Computed values

| compound | symmetry | system | method | result |
|---|---|---|---|---|
| CePdCd intermetallic | P-62m | - | DFT-r2SCAN | magnetic moment at the Ce site 1.03 μB |
| CrNa2Cl2F2 | P-1 | - | r2SCAN+U shifted to the HSE06 gap | n(0) 1.57; ε∞ 2.47; real refractive index (589 nm) 1.59; long-wavelength birefringence 0.075; 589 nm birefringence 0.083; Abbe coefficient 47 |
| Ti3VPt12 intermetallic | P4/mmm | - | DFT-r2SCAN | Ti 3d projected DOS at the Fermi level (states/eV per Ti atom) 0.25; V 3d projected DOS at the Fermi level (states/eV per V atom) 0.92; Pt 5d projected DOS at the Fermi level (states/eV per Pt atom) 0.32 |
| YCo2In intermetallic | Pmma | (100) surface, outermost layer Co, subsurface YCoIn | DFT-r2SCAN | work function φ 4.02 eV |
| CaAuGaAl intermetallic | Cmc21 | - | DFT-r2SCAN | CIELAB lightness L* 79; a* value 2; b* -2; chroma in the CIE L*a*b* colour space 3 |
| lithium scandium iridium antimonide LiScIrSb | F-43m | - | DFT-HSE06 | calculated minimum direct band gap 1.54 eV; calculated band-gap energy (incl. SOC) 1.39 eV; calculated direct band gap with SOC 1.42 eV |
| strontium palladium copper nitride Sr2PdCuN | P4/mmm | - | DFT-r2SCAN | E_f -0.50 eV per atom |
| C12H8AgAsF6N4S | P-1 | - | r2SCAN+rVV10 | Vzz(Ag) 16.9 ×10²¹ V/m²; EFG asymmetry parameter η at the Ag site 0.70; Vzz(As) 1.05 ×10²¹ V/m²; EFG asymmetry parameter η at the As site 0.81; As quadrupolar coupling magnitude 7.86 MHz; max. NQR freq. (As) 4.34 MHz |
| strontium calcium telluride Sr2CaTe3 | Immm | at a temperature of 600 K | r2SCAN+rVV10 | phonon frequency below which 50% of the heat is carried for a grain size of 100 nm 60 1/cm; phonon frequency below which 90% of the heat is carried for a grain size of 100 nm 95 1/cm |
| copper palladium oxide Cu3Pd4O12 | Im-3 | - | DFT-r2SCAN | average QTAIM charge of Cu 1.35 e; average QTAIM charge of Pd 1.55 e; average QTAIM charge of O -0.86 e |
| Ni3Au2AgBi2 intermetallic | Amm2 | - | DFT-PBEsol | DOS within ~0.2 eV of EF 0.538 states/eV per atom |
| double perovskite PtNiLa2O6 | - | - | DFT-PBEsol | mean atomic volume 12.2 A^3/atom |
| C5H6LiN3O3 | P21/c | - | r2SCAN+rVV10 | Vzz(Li) 0.138 ×10²¹ V/m²; EFG asymmetry parameter η at the Li site 0.45; Li quadrupolar coupling magnitude 0.134 MHz; max. NQR freq. (Li) 0.069 MHz |
| C9H7Mo2N7O6 | P-1 | - | r2SCAN+rVV10 shifted to the HSE06 gap | direct optical absorption onset E_onset at 1 μm⁻¹ 3.15 eV; calculated offset of the absorption onset above the band gap 0.16 eV; direct optical absorption onset E_onset at 10 μm⁻¹ 4.31 eV; α_dir(589 nm) 0.00 per μm; limiting efficiency of a 0.5-micrometre-thick solar cell based on the direct absorption spectrum 1.6 % |
| Ba3CaTe4 | Cmmm | - | PET-OMAD-S (machine-learned potential) | frequency of the lowest Γ-point optical mode (negative values denote imaginary frequencies) 41.81 1/cm; average κL at 300 K 3.040 W/(m·K); lattice thermal conductivity (κxx + κyy + κzz)/3 at 300 K with one isotope per element 3.065 W/(m·K) |
| ScAuSn (100) deposited on PbS (100) | - | - | r2SCAN+rVV10 | ideal work of separation (W_sep) 0.794 J/m2; minimum distance across the interface d_min 2.44 Å; interfacial dipole energy 0.450 eV |
| IrBe2Al | Fm-3m | - | DFT-r2SCAN | E_f -0.43 eV per atom |
| YSc5Al3 intermetallic | P63/mcm | - | DFT-r2SCAN | per-atom electron population of the occupied Y(4d) states 2.2; band center ε_4d − EF of occupied Y states -1.54 eV; per-atom electron population of the occupied Sc(3d) states 1.8; band center ε_3d − EF of occupied Sc states -1.25 eV; per-atom electron population of the occupied Al(3p) states 2.7; band center ε_3p − EF of occupied Al states -1.76 eV |
| potassium sodium phosphide K5NaP2 | P63/mmc | - | r2SCAN+rVV10 | average QTAIM charge of K 0.70 e; average QTAIM charge of Na 0.69 e; average QTAIM charge of P -2.11 e |
| mercury neptunium chloride HgNpCl5 | P-1 | - | r2SCAN+rVV10 | Bader volume averaged over Hg sites 26.0 Å3; Bader volume averaged over Np sites 18.5 Å3; Bader volume averaged over Cl sites 30.7 Å3 |
| ZnRhF6 | R-3 | - | DFT-r2SCAN | modulus of elasticity in shear 25.9 GPa; Young's modulus E 63.5 GPa; transverse contraction ratio 0.23; crystallographic density Dx 4.79 g/cc; bulk modulus (K) 35.0 GPa; A^U 2.2 |
| NiSbO2 | C2221 | - | r2SCAN+U | effective electron mass in the a direction 0.14 m₀; electron effective mass me* along the c direction 0.34 m₀; electron effective mass me* along the b direction 0.64 m₀ |
| L12 Ir3Ti | Pm-3m | - | AM05 | calculated bandgap 0.00 eV |
| strontium nickel phosphide SrNi2P2 | I4/mmm | (100) surface, 7.8 Å thick | DFT-r2SCAN | work function φ 3.54 eV |